Computed values

Formula	Space group	Method	Remark	Result
PbPdHf	F-43m, no. 216	rSCAN	-	unit cell volume (Z = 4) 262.8 Å³
La3FeO6	Cmc21	hybrid DFT (HSE06)	-	unit cell volume (Z = 4) 631.6 Å³
cubic perovskite CdCsF3	Pm-3m, no. 221	DFT (PBE)	-	unit cell volume 94.90 Å³; number of atoms in the cell 5; volume per atom 18.98 Å³
CeCs2Cl6	Fm-3m, no. 225	r²SCAN+D4	-	unit cell volume (Z = 4) 1196 Å³
Cu4PtPd3	Im-3m, no. 229	EAM (force field)	-	unit cell volume 212.1 Å³; number of atoms in the cell 16
Cd2AuAg3Ge2S4Se4	C2, no. 5	DFT (r2SCAN)	-	unit cell volume (Z = 2) 792.0 Å³
PbZnP2	I-42d, no. 122	DFT (r2SCAN)	-	unit cell volume (16 atoms) 381.5 Å³
Y2ZnAl	Amm2	DFT (r2SCAN)	-	unit cell volume (8 atoms) 193.4 Å³; volume per atom 24.18 Å³
Ba2HFCl2	P-4m2, no. 115	SevenNet-l3i5+D3(BJ) (machine-learned potential)	-	unit cell volume (Z = 1) 140.5 Å³; volume per atom 23.42 Å³
Al2B	P-3m1, no. 164	optB86b-vdW	-	unit cell volume 76.91 Å³; number of atoms in the cell 6
NiMnFe	I4mm, no. 107	DFT (PBEsol)	doubtful	unit cell volume 62.58 Å³; number of atoms in the cell 6
MnCo3Al2	P4/mmm	PET-OMat-S (machine-learned potential)	-	unit cell volume (Z = 1) 69.57 Å³; volume per atom 11.60 Å³
demicheleite-(Br) (BiSBr)	-	DFT (PBE)	it relaxed far from the starting structure	unit cell volume 384.7 Å³; number of atoms in the cell 12
TiZn2ON2	Cmc21, no. 36	DFT (r2SCAN)	-	unit cell volume 290.6 Å³; number of formula units Z 4
PbS	P63mc, no. 186	DFT (PBE)	-	unit cell volume (4 atoms) 131.5 Å³
Ba3SrAu2O4Br2	Cm	optB88-vdW	-	unit cell volume 634.8 Å³; number of formula units Z 2